compound & space group & system & method & remark & result & lab value \\
\hline
Sr2AlRuO6 & Fm-3m & - & r2SCAN & - & mean phonon frequency (Sr) 138 cm-1; mean phonon frequency (Al) 382 cm-1; mean phonon frequency (Ru) 282 cm-1; mean phonon frequency (O) 419 cm-1 & - \\
tetragonal Ta$_4$AlW$_5$ & P4/mmm, no. 123 & - & PET-OMAD-S (machine-learned potential) & - & volume 16 Å³/atom & - \\
tetragonal Sc$_2$IrO$_6$ & P4$_2$/mnm, no. 136 & - & r2SCAN & - & shear modulus 77 GPa; Young's modulus 205 GPa & - \\
monoclinic Sn$_2$P$_2$S$_6$ & P2$_1$/c, no. 14 & - & r2SCAN & - & rms displacement at 298 K (S, a) 0.132 Å; rms displacement at 298 K (S, b) 0.145 Å; rms displacement at 298 K (S, c) 0.148 Å & - \\
monoclinic Ag$_5$Br$_5$F$_2$ & C2/m, no. 12 & - & r2SCAN & - & energy of formation -0.6 eV/atom & - \\
monoclinic CaBiF$_5$ & P2$_1$/c, no. 14 & - & r2SCAN & - & electrons per atom (filled shells, Bi 6s) 1.8; band centre from the valence band top (filled shells, Bi 6s) -6.88 eV; electrons per atom (filled shells, Bi 6p) 1.0; band centre from the valence band top (filled shells, Bi 6p) -3.49 eV; electrons per atom (filled shells, F 2p) 5.7; band centre from the valence band top (filled shells, F 2p) -2.18 eV & - \\
Fe2Rh4InAl & P4/mmm & - & r2SCAN & - & mean Bader charge (Fe) 0.71 e; mean Bader charge (Rh) -1.00 e; mean Bader charge (In) 0.61 e; mean Bader charge (Al) 1.99 e & - \\
tetragonal Dy$_2$CdGe$_2$ & P4/mbm, no. 127 & - & r2SCAN & - & nearest neighbours (Ge–Ge) 2.49 Å; nearest neighbours (Cd–Ge) 2.90 Å; nearest neighbours (Dy–Ge) 2.93 Å & - \\
tetragonal Mn$_3$Ru$_3$Pt$_2$Ni$_2$ & P4mm, no. 99 & - & PET-OMat-S (machine-learned potential) & not the ground state & energy of formation 0.0 eV/atom & - \\
monoclinic Tl$_3$Mn$_2$ScSe$_6$ & C2/m, no. 12 & - & r2SCAN & - & electrons per atom (filled shells, Se 4p) 4.7; band centre from the Fermi level (filled shells, Se 4p) -2.70 eV & - \\
rhombohedral CuAlSiO$_4$ & R3c, no. 161 & - & r2SCAN & - & net moment 0.0 μB/atom & - \\
monoclinic FeTh$_2$S$_5$ & C2/c, no. 15 & - & r2SCAN & - & elastic constant (C46) 0.6 GPa & - \\
trigonal Pb$_3$Ga$_3$SbSi$_2$O$_{14}$ & P321, no. 150 & - & r2SCAN & - & highest mode slope 4.6 cm-1/GPa; highest mode Gruneisen parameter 0.52; least Gruneisen parameter of modes from 50 cm-1 -0.7; bulk modulus 112 GPa & - \\
freieslebenite (AgPbSbS$_3$) & - & - & HSE06 & - & calculated least direct gap 1.93 eV; calculated band gap with spin-orbit coupling 1.62 eV & band gap 1.5 eV (freieslebenite) \\
orthorhombic Ti$_2$W$_2$Co$_2$NiPt & Cmmm, no. 65 & -0.5% (001) biaxial strain & HSE06 & - & density of states within about 0.2 eV of the Fermi level 0.594 states/eV per atom & - \\
monoclinic ZnGa$_2$Te$_2$Se$_2$ & C2, no. 5 & - & r²SCAN+rVV10 & - & energy above hull 20 meV/atom; cohesive energy 3.18 eV/atom; density 5.43 g/cm³; formation energy with spin-orbit coupling -0.579 eV/atom & - \\
FeAsS & P21/c & P on S's site & r²SCAN with HSE06 band edges & - & zero phonon line (electron capture at charge 0) 0.73 eV; relaxation energy (electron capture at charge 0) 0.16 eV; mean phonon energy (electron capture at charge 0) 43 meV; lower bound on the Huang Rhys factor (electron capture at charge 0) 3.7; classical barrier to nonradiative capture (electron capture at charge 0) 0.53 eV; emission peak if radiative (electron capture at charge 0) 0.58 eV & - \\
CuNbS3 & Pnma & Nb on Cu's site & r²SCAN with HSE06 band edges & further charges may be stable & zero phonon line (hole capture at charge +1) 0.56 eV & - \\
Ba3YTi2O9 & P-3m1 & - & r2SCAN & - & plasma frequency 1.28 eV; rms Fermi velocity 1.64 ×10⁵ m/s; resistivity times mean free path 51.6 ×10⁻¹⁶ Ω m²; lowest plasma frequency 0.74 eV; highest plasma frequency 1.48 eV; resistivity times mean free path along best axis 38.9 ×10⁻¹⁶ Ω m² & - \\
Cr2Ni9Sb & P4/mmm & - & r2SCAN & - & states at Fermi level with spin-orbit coupling 0.86 per eV per atom & - \\
SrCuAu11 & C2/m & - & r2SCAN & - & nearest neighbours (Cu–Au) 2.65 Å; nearest neighbours (Au–Au) 2.76 Å; nearest neighbours (Sr–Au) 3.26 Å & - \\
rhombohedral Y$_2$GeCl$_2$ & R$\bar{3}$m, no. 166 & - & r²SCAN+rVV10 & - & electron mass (in the ab plane) 0.25 m_e; electron mass (along c) 4.8 m_e & - \\
Ca2Ag3Ga4Al & P-4m2 & - & r2SCAN & - & wavelength (dip in reflectance) 440 nm; reflectance (dip in reflectance) 47 % & - \\
Ca3Zn3Te2O12 & Ia-3d & at 300 K & r2SCAN & - & frequency below which heat is carried (50%) 46 cm-1; frequency below which heat is carried (90%) 106 cm-1 & - \\